| Formula | Space group | Functional | Result |
|---|---|---|---|
| MoTl2Br4 | P4/mmm | r2SCAN+U | conventional cell volume (7 atoms) 251.3 Å³ |
| InScO3 | C2/m | SevenNet-0 (machine-learned potential) | volume of the unit cell (20 atoms) 261.3 Å³; volume per atom 13.06 Å³ |
| HgAg2SiTe4 | I-42m | OFR2 | volume of the unit cell (Z = 2) 491.6 Å³ |
| AlAu6Sr | R-3m | r²SCAN | unit cell volume (hexagonal axes, Z = 3) 524.4 Å³; volume per atom 21.85 Å³ |